Computed values

Calculations on MoSn2O6 (P42/mnm) with PBEsol (remark: doubtful) yield a unit cell volume of 216.3 Å³, a number of atoms in the cell of 18 and a volume per atom of 12.01 Å³.